Simulation summary

According to r²SCAN, CuIrRh$_3$ [P-1] has a g(E$_F$) of 1.09 per eV per atom.

According to r²SCAN, GaNSc$_2$Zr [P4/mmm] has a g(E$_F$) of 0.46 per eV per atom.

According to r²SCAN, LaPd$_5$ [P6/mmm] has a g(E$_F$) of 0.99 per eV per atom.

According to r²SCAN, Al$_4$Pr$_3$Si$_6$ [P-3m1] has a g(E$_F$) of 0.29 per eV per atom.

At the r²SCAN level, ScPd2Cu [P4/mmm] shows a g(E$_F$) of 0.25 per eV per atom.

According to r²SCAN, BaPt$_2$Sn$_2$ [P4/nmm] has a g(E$_F$) of 0.47 per eV per atom.

According to r²SCAN, Ni$_3$SiY$_2$ [P6$_3$/mmc] has a g(E$_F$) of 0.52 per eV per atom.

At the r²SCAN level, Y12Ni5Ga [Immm] shows a g(E$_F$) of 0.92 per eV per atom.

At the r²SCAN level, Ca$_3$Cu$_2$Ga$_9$ [Immm] shows a g(E$_F$) of 0.20 per eV per atom.

At the r²SCAN level, LiPaZrS4 [Imma] shows a g(E$_F$) of 0.46 per eV per atom.

According to r²SCAN, Sc6Cu2Al [Immm] has a g(E$_F$) of 0.80 per eV per atom.

At the r²SCAN level, MgTiZn$_6$ [P4/mmm] shows a g(E$_F$) of 0.52 per eV per atom.